crystal; symmetry; functional; result
KTlAgCl6; C2; r²SCAN+rVV10; "unit-cell volume 517.3 Å³; number of atoms in the cell 18; volume per atom 28.74 Å³"
Li3NbS2Se2; Cc; MACE-MPA-0+D3(BJ) (machine-learned potential); unit-cell volume (32 atoms) 876.9 Å³